According to r2SCAN+rVV10, Tl2Zn2PuTe4 (C2/m) has a net moment of 0.0 μB per atom.

According to r2SCAN+U+rVV10, TlMnBr4 (P-1) has a net moment of 0.0 μB per atom.

At the DFT-r2SCAN level, Na2Ag3OsO6 (C2/m) shows a net moment of 0.0 μB per atom.

According to DFT-r2SCAN, TiMoNi14 (P4/mmm) has a net moment of 0.3 μB per atom.

At the r2SCAN+rVV10 level, Tl2SrUSe4 (P2/m) shows a net moment of 0.0 μB per atom.

According to r2SCAN+rVV10, MgAl6TcSi16O40(O2)4 (P1) (remark: the magnetic order is undecided) has a net moment of 0.0 μB per atom.

At the r2SCAN+U+rVV10 level, V3IBr7 (Cm) shows a net moment of 0.6 μB per atom.

At the v2-sregTM level, CoRu2Sb (P4/mmm) (remark: not the ground state) shows a net moment of 0.7 μB per atom.

According to DFT-r2SCAN, Ti3N (P6_3/mmc) has a net moment of 0.0 μB per atom.

At the DFT-r2SCAN level, Pb5TeS4 (I4/m) shows a net moment of 0.0 μB per atom.

According to r2SCANh, LiBi3O6 (P2_1/c) has a net moment of 0.0 μB per atom.

At the DFT-r2SCAN level, CrIr7 (Fm-3m) (-1.5% isotropic strain within the (111) plane) shows a net moment of 0.2 μB per atom.

According to DFT-r2SCAN, Hf2TiN (Immm) has a net moment of 0.0 μB per atom.

At the DFT-r2SCAN level, FeSbTe (Pmn21) shows a net moment of 0.0 μB per atom.

According to r2SCAN+rVV10, LaScC (Pmmn) has a net moment of 0.0 μB per atom.

At the DFT-r2SCAN level, BiU3N4 (P4/mmm) shows a net moment of 0.1 μB per atom.

According to r2SCAN+rVV10, CrMo2Te2Se4 (Pc) has a net moment of 0.0 μB per atom.

According to rev-vdW-DF2, Na7Co2O6 (C2/c) (remark: in its own antiferromagnetic order) has a net moment of 0.0 μB per atom.

At the r2SCAN+rVV10 level, Bi23MoAs8Te24 (P1) shows a net moment of 0.1 μB per atom.

According to r2SCAN+rVV10, Cs3Sc8S12 (P2/m) has a net moment of 0.0 μB per atom.

According to r2SCAN+U+rVV10, Tl3Mn2GeCl9 (P-3m1) has a net moment of 0.0 μB per atom.

According to r2SCAN+rVV10, LiNpSbS4 (Imma) has a net moment of 0.0 μB per atom.

At the DFT-PBEsol level, Co5Pt3Ge4 (Pm) shows a net moment of 0.3 μB per atom.

According to DFT-r2SCAN, La2MnC2 (C2/m) has a net moment of 0.0 μB per atom.

At the DFT-r2SCAN level, Y2FeNiSi4 (Amm2) shows a net moment of 0.0 μB per atom.

At the DFT-r2SCAN level, Ti2Co3CuGa2 (P42/mcm) shows a net moment of 0.4 μB per atom.

According to r2SCAN+rVV10, C15H13Cl3EuN3O (P-1) has a net moment of 0.2 μB per atom.

At the r2SCAN+SOC level, the (100) surface of Np2Pt2In (P4/mbm) (11.4 Å film) shows a net moment of 1.5 μB per atom.

According to DFT-r2SCAN, MgCo2Ge (Fm-3m) has a net moment of 0.0 μB per atom.

According to PBEsol+SOC, DyCuP2 (I-4m2) has a net moment of 1.1 μB per atom.

At the HISS level, PtPdNi4 (F-43m) (remark: doubtful) shows a net moment of 0.6 μB per atom.

At the r2SCAN+U level, Rb2U3NbO12 (C2/m) shows a net moment of 0.0 μB per atom.